Calculated properties

According to PBEsol, quasi-harmonic to first order, at constant pressure, with the electrons' part, if any, terbium niobate (TbNbO4) in C2/c, monoclinic has a C_p at 300 K (PBEsol) of 116.4 J/(mol K).
At the PBEsol, harmonic, at constant volume level, SrSmCoO4 in I4mm, tetragonal shows a PBEsol harmonic phonon heat capacity C_V at 298 K of 142.1 J/(mol K).
At the a learned potential, harmonic, on a structure that the potential relaxed and DFT didn't level, Mg10O10S in P2, monoclinic shows an upper edge divided by lower edge of the lowest-frequency gap in the phonon spectrum computed with a machine-learning force field (1 without a gap) of 1, an E_ZP (ML potential) of 74.9 meV atom⁻¹ and a MLIP vibrational entropy S_vib at 298 K of 290 J/(mol K).
At the PET-OMAD-S (machine-learned potential) level, ScInGaN3 in P3m1 shows a S_298.15 of 124.32 J/(mol K).